NaP₂S₆Sc [Fdd2] | r2SCAN meta-GGA | conventional cell volume 2030 Å³ | number of formula units Z 8